{"formula": "Cs₂Ca₃(SO₄)₄", "sg": "P2₁/c, no. 14", "case": "(100)-oriented surface, terminated by O over SO₂", "xc": "r2SCAN meta-GGA", "energy of filled surface states above the top of the valence band [eV]": 0.63, "energy of the lowest unoccupied surface state below the CBM [eV]": 0.23, "mean in-plane tensile surface stress [N/m]": 0.7}
{"formula": "magnesium carbodiimide (MgCN₂)", "sg": "P6₃/mmc, no. 194", "case": "(101̄2)-oriented surface, terminated by N over C", "xc": "r2SCAN meta-GGA", "energy of filled surface states above the top of the valence band [eV]": 0.90, "mean in-plane tensile surface stress [N/m]": -0.8}
{"formula": "La₂O₂(O₂)", "sg": "C2/m, no. 12", "case": "(201)-oriented surface, terminated by O over La", "xc": "r2SCAN meta-GGA", "energy of filled surface states above the top of the valence band [eV]": 0.43, "mean in-plane tensile surface stress [N/m]": 1.6}
{"formula": "RbNaO", "sg": "P4/nmm, no. 129", "case": "(100)-oriented surface, terminated by RbNaO over RbNaO", "xc": "r2SCAN meta-GGA", "energy of filled surface states above the top of the valence band [eV]": 0.11, "energy of the lowest unoccupied surface state below the CBM [eV]": 1.19, "mean in-plane tensile surface stress [N/m]": 0.4}
{"formula": "Tb₃Cu₃Sb₄", "sg": "I4̄3d, no. 220", "case": "(110)-oriented surface, terminated by half a layer of Sb over TbCu", "xc": "r2SCAN meta-GGA", "remark": "4f levels left out", "energy of filled surface states above the top of the valence band [eV]": 0.17, "mean in-plane tensile surface stress [N/m]": 1.5}
{"formula": "Lu₂ZnO₄", "sg": "C2/m, no. 12", "case": "(311)-oriented surface, terminated by 2 Lu over ZnO₄", "xc": "r2SCAN meta-GGA", "energy of filled surface states above the top of the valence band [eV]": 0.16, "mean in-plane tensile surface stress [N/m]": 0.6}
{"formula": "RbCd(CO₃)F", "sg": "P6̄m2, no. 187", "case": "(0001)-oriented surface, terminated by RbF over CdCO₃ and, on the other side, terminated by CdCO₃ over RbF", "xc": "r2SCAN meta-GGA", "energy of filled surface states above the top of the valence band [eV]": 0.32, "energy of the lowest unoccupied surface state below the CBM [eV]": 0.15, "mean tensile surface stress τ (in-plane average) [N/m]": 1.0}
{"formula": "Ga(SO₄)F", "sg": "P1̄, no. 2", "case": "(100)-oriented surface, terminated by half a layer of O over S, half a layer of O and O", "xc": "r2SCAN meta-GGA", "energy of filled surface states above the top of the valence band [eV]": 1.12, "mean in-plane tensile surface stress [N/m]": 0.8}
{"formula": "ordered Rb₀.₅Li₀.₅F", "sg": "C2/c, no. 15", "case": "(110)-oriented surface, terminated by LiF over RbF", "xc": "r2SCAN meta-GGA", "energy of filled surface states above the top of the valence band [eV]": 0.82, "mean in-plane tensile surface stress [N/m]": 0.5}
{"formula": "LiLa₄NiO₈", "sg": "Cmmm, no. 65", "case": "(131)-oriented surface, terminated by half a layer of O over 2 La", "xc": "r²SCAN+U", "energy of filled surface states above the top of the valence band [eV]": 0.20, "energy of the lowest unoccupied surface state below the CBM [eV]": 0.50, "mean in-plane tensile surface stress [N/m]": 0.5}
{"formula": "Mg₄TiN₄", "sg": "P1̄, no. 2", "case": "(2̄21)-oriented surface, terminated by Mg₄TiN₄ over Mg₄TiN₄", "xc": "r2SCAN meta-GGA", "energy of filled surface states above the top of the valence band [eV]": 0.24, "energy of the lowest unoccupied surface state below the CBM [eV]": 0.74, "mean in-plane tensile surface stress [N/m]": -0.5}
{"formula": "Zn₂Ti₃O₈", "sg": "P4₃32, no. 212", "case": "(210)-oriented surface, terminated by O (out of TiO) over O, Zn, TiO₃, Ti (out of TiO) and 3 O", "xc": "r2SCAN meta-GGA", "energy of filled surface states above the top of the valence band [eV]": 1.10, "mean in-plane tensile surface stress [N/m]": -0.2}
{"formula": "LN-type zinc tin trioxide", "case": "(112̄0)-oriented surface, terminated by O over O and O", "xc": "r2SCAN meta-GGA", "energy of filled surface states above the top of the valence band [eV]": 0.57, "mean in-plane tensile surface stress [N/m]": 1.0}
{"formula": "MgP2O6", "sg": "C2/c", "case": "(110) surface, ending in O over P", "xc": "r2SCAN meta-GGA", "energy of filled surface states above the top of the valence band [eV]": 1.24, "mean in-plane tensile surface stress [N/m]": 0.9}
{"formula": "CaZnSi₂O₆ clinopyroxene", "case": "(110)-oriented surface, terminated by O over Zn", "xc": "r2SCAN meta-GGA", "energy of filled surface states above the top of the valence band [eV]": 0.16, "energy of the lowest unoccupied surface state below the CBM [eV]": 0.35, "mean in-plane tensile surface stress [N/m]": 1.8}
{"formula": "indium orthoniobate (InNbO₄)", "sg": "C2/m, no. 12", "case": "(110)-oriented surface, terminated by O over O and In", "xc": "r2SCAN meta-GGA", "energy of filled surface states above the top of the valence band [eV]": 0.34, "mean in-plane tensile surface stress [N/m]": 2.1}